melt-quenched amorphous titanium niobium lanthanum zirconium oxide (Nb/(Ti+Nb+La+Zr) = 0.23, La/(Ti+Nb+La+Zr) = 0.1, Zr/(Ti+Nb+La+Zr) = 0.05) was studied in r2SCAN+rVV10 (remark: a learned potential made the glass), where its vibrational entropy at 300 K equals 2.21 k_B per atom and its zero-point energy equals 72.0 meV/atom. amorphous Sn38In36Ga26 oxide was studied in r2SCAN+rVV10 (remark: a learned potential made the glass), where its vibrational entropy at 300 K equals 2.45 k_B per atom and its zero-point energy equals 66.6 meV/atom. Within r2SCAN+rVV10, melt-quenched amorphous Te-Sb-As-Ge (23 at.% Sb, 7 at.% As and 7 at.% Ge, balance Te) (remark: a learned potential made the glass) is found to have a vibrational entropy at 300 K of 5.94 k_B per atom and a zero-point energy of 18.0 meV/atom. a-Ni-Si-W (12 at.% Si and 12 at.% W, balance Ni) was studied in r²SCAN (remark: a learned potential made the glass; some cells are partly ordered), where its vibrational entropy at 300 K equals 3.57 k_B per atom and its zero-point energy equals 38.1 meV/atom. a-Co-B-Fe (27 at.% B and 7 at.% Fe, balance Co) was studied in r²SCAN (remark: a learned potential made the glass), where its vibrational entropy at 300 K equals 2.78 k_B per atom and its zero-point energy equals 53.8 meV/atom. Within r²SCAN, a-Fe-Si-Zr (14 at.% Si and 13 at.% Zr, balance Fe) (remark: a learned potential made the glass) is found to have a vibrational entropy at 300 K of 3.51 k_B per atom and a zero-point energy of 38.1 meV/atom. Within r2SCAN+rVV10, melt-quenched amorphous hafnium titanium tantalum oxide (Ti/(Hf+Ti+Ta) = 0.27, Ta/(Hf+Ti+Ta) = 0.1) (remark: a learned potential made the glass) is found to have a vibrational entropy at 300 K of 2.32 k_B per atom and a zero-point energy of 70.4 meV/atom. Within r2SCAN+rVV10, amorphous Al62Y31La7 oxide (remark: a learned potential made the glass) is found to have a vibrational entropy at 300 K of 2.02 k_B per atom and a zero-point energy of 78.4 meV/atom.